Calculated properties

compound  space group  system  functional  remark  result
Hf₃Si₅  Fdd2  -  r2SCAN  -  ΔHf -0.47 eV/atom
Al₄Ga₄SSe₇  P3m1  P = 1.5 GPa  rVV10  -  volume 24.2 Å³/atom
RuRhPtAl3  Amm2  +3% biaxial strain in the (001) plane  r2SCAN  -  wavenumber of the lowest-lying optical phonon at the Brillouin zone centre (negative if imaginary) 104.3 cm^-1
Pt4S  P-421c  -  HSEsol  -  theoretical bandgap 0.00 eV
Mo2SeS3  P3m1  Gd on Mo's site, site 1a at 0 0 0, in the growth that favours it most  r2SCAN+rVV10 with HSE06 band edges  further charges may be stable  ΔEf(q = 0) with the Fermi energy at the VBM 4.19 eV; ΔEf(q = -1) with the Fermi energy at the VBM 4.27 eV
AgInTeS  Cc  Te vacancy  DD-RSH-CAM  -  (2+/0) thermodynamic transition level above the valence band edge 0.42 eV; (2+/0) thermodynamic transition level below the conduction band edge 1.01 eV
Nb₄O₆Sr  P4/mmm  -  r2SCAN+DMFT at 600 K, paramagnetic  -  DMFT mass renormalization 1.12; DMFT electronic specific heat coefficient per formula unit 7.2 mJ/(mol K²); instantaneous on-site magnetic moment m_inst (DMFT) 1.557 μB; long-time μ_loc (DMFT) 0.12 μB; paramagnetic DMFT band gap 0.0 eV
ZrMnCoSi2  I-4m2  -  r2SCAN  -  on-site magnetic moment m_Zr 0.06 μB; on-site magnetic moment m_Mn 3.10 μB; on-site magnetic moment m_Co 1.33 μB; on-site magnetic moment m_Si -0.05 μB
As₂BeCsK₂Rb  R3m  -  r2SCAN  -  theoretical bandgap 1.09 eV
O₃U(100) surface  P2₁2₁2₁  d_slab = 10.4 Å  MACE-MPA-0 (machine-learned potential)  -  surface formation energy 0.65 J/m²
amorphous Si₀.₉₂Mg₀.₀₈OxNy (N/(N+O) = 0.17)  -  -  r2SCAN+rVV10  a learned potential made the glass; this method failed its lab check; its conductivities tend to be low  Allen-Feldman thermal conductivity at 300 K 0.971 W/m·K; thermal diffusivity D at T = 300 K 0.537 mm²/s
O₆PuScSr  P3̄1c  -  r2SCAN+U  -  number of electrons in occupied 3d states per Sc atom 1.2; VBM-referenced center of mass of the occupied Sc 3d partial DOS -2.25 eV; number of electrons in occupied 6d states per Pu atom 1.6; VBM-referenced center of mass of the occupied Pu 6d partial DOS -3.26 eV; number of electrons in occupied 5f states per Pu atom 4.7; VBM-referenced center of mass of the occupied Pu 5f partial DOS -1.81 eV